Simulation summary

crystal  space group  functional  remark  result
orthorhombic LuGa2  Imma, #74  r²SCAN  -  cell volume V 227.4 Å³; number of atoms in the cell 12
tetragonal Sr2PdAg  P4/mmm, #123  HSE  -  unit cell volume 114.4 Å³; number of formula units Z 1; volume per atom 28.59 Å³
orthorhombic BiCu(CO3)2  Pbcn, #60  r2SCAN+rVV10  -  conventional cell volume (Z = 4) 459.6 Å³
monoclinic Tl3LaO6  P21/m, #11  r²SCAN  -  unit cell volume 287.8 Å³; number of atoms in the cell 20
tetragonal Rb2HgPdBr6  I4/mmm, #139  r2SCAN+rVV10  -  conventional cell volume 645.4 Å³; number of formula units Z 2
rhombohedral calcium hafnium sulfide  R-3, #148  GGA-PBEsol  -  cell volume V (hexagonal axes) 687.3 Å³; number of formula units Z 6; volume per atom 22.91 Å³
rhombohedral Pr3Ru3I  R-3m, #166  GGA-PBEsol  -  unit cell volume (hexagonal axes, Z = 6) 1114 Å³; volume per atom 26.52 Å³
monoclinic SnGe2Se3  Cm, #8  PET-OMAD-S (machine-learned potential)  -  unit-cell volume 282.6 Å³; number of formula units Z 2
monoclinic La16As2O16Te3Se2  C2/m, #12  r2SCAN+rVV10  -  volume of the unit cell 1707 Å³; number of atoms in the cell 78
monoclinic YMo5  C2/m, #12  r²SCAN  -  volume of the unit cell 2629 Å³; number of formula units Z 24
quaternary Heusler MnCoNiSn  F-43m, #216  r²SCAN  -  cell volume V (16 atoms) 220.0 Å³; volume per atom 13.75 Å³
orthorhombic Pb2HfTiS6  Amm2, #38  optB88-vdW  -  unit cell volume 488.4 Å³; number of formula units Z 2
monoclinic CoFeO(AsO4)  C2/c, #15  r2SCAN+U  -  cell volume (Z = 4) 379.8 Å³
orthorhombic PdIrVS4  Imma, #74  r²SCAN  -  unit cell volume 490.8 Å³; number of formula units Z 4
orthorhombic AgPS  Pnma, #62  r²SCAN  -  cell volume 249.6 Å³; number of formula units Z 4
orthorhombic UAu2Al2  Cmme, #67  MS0  not the ground state  volume of the unit cell 389.4 Å³; number of atoms in the cell 20; volume per atom 19.47 Å³
monoclinic ZnRu2(NH3)6Br7  P21/m, #11  r2SCAN+rVV10  -  volume of the conventional unit cell 913.2 Å³; number of atoms in the cell 68; volume per atom 13.43 Å³
Cs2RbHf3Ge3SbO16  Pc  r2SCANh  -  unit cell volume 1087 Å³; number of formula units Z 2
monoclinic InAl2GaP2Sb2  Pm, #6  PET-OMAD-S (machine-learned potential)  -  unit cell volume 204.4 Å³; number of atoms in the cell 8
orthorhombic La2Rh3Si5  Ibam, #72  r²SCAN  -  unit-cell volume (40 atoms) 700.0 Å³
Rb2SbCl6  Fm-3m  r2SCAN+rVV10  -  cell volume 1015 Å³; number of atoms in the cell 36
tetragonal tungsten semicarbide  I4/mcm, #140  HSE12s  -  volume of the unit cell 140.7 Å³; number of formula units Z 4
Ca(ClO2)2  Ccce  r²SCAN  -  unit cell volume 410.8 Å³; number of formula units Z 4
delta-Ni2Al3  P-3m1  MEAM (force field)  -  cell volume 69.90 Å³; number of formula units Z 1; volume per atom 13.98 Å³
tetragonal AlCu3  P4/mmm, #123  r²SCAN  -  cell volume V (4 atoms) 48.32 Å³; volume per atom 12.08 Å³
trigonal ZrTi5C4  P3m1, #156  MS1  -  unit-cell volume 129.5 Å³; number of formula units Z 1; volume per atom 12.95 Å³
orthorhombic BC2N  Pmm2, #25  SevenNet-l3i5 (machine-learned potential)  -  unit cell volume 23.72 Å³; number of formula units Z 1; volume per atom 5.929 Å³
Ca3CSb  Pm-3m  GGA-PBE  -  cell volume V 123.8 Å³; number of atoms in the cell 5
trigonal BaLaPd2Sb2  P-3m1, #164  r2SCAN+rVV10  -  unit cell volume 164.9 Å³; number of atoms in the cell 6
Nb3W4Mo  P4/mmm  r2SCAN+SOC  -  unit cell volume 132.4 Å³; number of atoms in the cell 8; volume per atom 16.55 Å³
orthorhombic GaSnO(BO3)  Pnma, #62  r²SCAN  -  volume of the unit cell 338.5 Å³; number of atoms in the cell 28
rhombohedral CdAl4As4S  R3m, #160  r²SCAN  -  unit cell volume (hexagonal axes) 697.2 Å³; number of atoms in the cell 30